Calculated properties

crystal & symmetry & method & E$_{em}$(Mn²⁺) from r²SCAN+U [eV] \\
\hline
Mg2ZnO3 & Cmc21 & r2SCAN+U, scaled to measurement & 2.42 \\
BiMg2VO6 & Cmcm & r2SCAN+U, scaled to measurement & 1.58 \\